crystal; symmetry; theory; result
Ir2Sn3; C2/c; r²SCAN; "hull distance 42 meV per atom; atomisation energy per atom 5.04 eV/atom; total DOS at the Fermi energy 0.34 per eV per atom; γ_bare 4.05 mJ/(mol K²); volumetric mass density 11.3 g cm⁻³; energy of formation including the spin-orbit interaction -0.223 eV/atom"
NaPtUSe3; Cmcm; r²SCAN; "hull distance 87 meV per atom; atomisation energy per atom 4.47 eV/atom; total DOS at the Fermi energy 0.43 per eV per atom; γ_bare 6.12 mJ/(mol K²); volumetric mass density 7.92 g cm⁻³; energy of formation including the spin-orbit interaction -1.160 eV/atom"
TaTi4C5; I4/m; PBEsol+DMFT; electronic heat capacity coefficient 5.35 mJ/(mol K²)
SmTiGe; I4/mmm; r²SCAN; "hull distance 0.0 meV per atom; total DOS at the Fermi energy 0.41 per eV per atom; γ_bare 2.88 mJ/(mol K²); volumetric mass density 6.80 g cm⁻³; net magnetic moment excluding 4f moments 1.96 μB per formula unit"
Ni3AsS; Pmc21; r²SCAN; "hull distance 42 meV per atom; atomisation energy per atom 4.28 eV/atom; total DOS at the Fermi energy 0.73 per eV per atom; γ_bare 8.65 mJ/(mol K²); volumetric mass density 6.83 g cm⁻³"
La6ZnSe5; C2/m; r²SCAN+rVV10; "hull distance 16 meV per atom; atomisation energy per atom 5.31 eV/atom; total DOS at the Fermi energy 0.51 per eV per atom; γ_bare 14.4 mJ/(mol K²); volumetric mass density 6.27 g cm⁻³"
CaNiCuSi2; I-4m2; PBEsol+DMFT; electronic heat capacity coefficient 6.595 mJ/(mol K²)
SrCu2In5; Immm; r²SCAN; "hull distance 22 meV per atom; atomisation energy per atom 2.96 eV/atom; total DOS at the Fermi energy 0.28 per eV per atom; γ_bare 5.28 mJ/(mol K²); volumetric mass density 7.14 g cm⁻³"
TaPt6Ga; P4/mmm; r²SCAN; "hull distance 0.0 meV per atom; atomisation energy per atom 6.25 eV/atom; total DOS at the Fermi energy 0.18 per eV per atom; γ_bare 3.36 mJ/(mol K²); volumetric mass density 19.25 g cm⁻³; energy of formation including the spin-orbit interaction -0.618 eV/atom"
Ti2Sn3; Cmce; r²SCAN+DMFT at 600 K with a fixed double counting; "percentage of magnetic-ion-derived states at the poorer edge of the DMFT gap Eg, reported as 0 if Eg is zero or set by a wide band 0.00 %; electronic heat capacity coefficient by DMFT 6.45 mJ/(mol K²)"
LaRhAuGa2; P4/nmm; r²SCAN; "hull distance 45 meV per atom; atomisation energy per atom 4.48 eV/atom; total DOS at the Fermi energy 0.76 per eV per atom; γ_bare 8.95 mJ/(mol K²); volumetric mass density 9.63 g cm⁻³; energy of formation including the spin-orbit interaction -0.797 eV/atom"
MoRh2Co; Cmcm; PBEsol+DMFT; electronic heat capacity coefficient 13.016 mJ/(mol K²)
Li3N-type sodium nitride (Na3N); -; r²SCAN; "hull distance 262 meV per atom; atomisation energy per atom 1.80 eV/atom; total DOS at the Fermi energy 0.05 per eV per atom; γ_bare 0.48 mJ/(mol K²); volumetric mass density 1.73 g cm⁻³"
PtMo2Te3Se3; R3; PBEsol+DMFT; electronic heat capacity coefficient 29.736 mJ/(mol K²)
Mg4PdCu3; P4/mmm; r²SCAN; "hull distance 48 meV per atom; atomisation energy per atom 3.06 eV/atom; total DOS at the Fermi energy 0.30 per eV per atom; γ_bare 5.60 mJ/(mol K²); volumetric mass density 5.33 g cm⁻³"
BaSrAs2; P-62m; r²SCAN+rVV10; "phonon entropy Sph(50 K) 24.8 J/(mol K); phonon entropy Sph(100 K) 69.2 J/(mol K); phonon entropy Sph(200 K) 130.0 J/(mol K); phonon entropy Sph(298 K) 168.0 J/(mol K); phonon entropy Sph(600 K) 236.8 J/(mol K); phonon entropy Sph(1000 K) 287.6 J/(mol K)"